Within r2SCAN+U, AtCs2NiO6 (space group C2/m, #12) is found to have an atomic volume of 19 Å³/atom.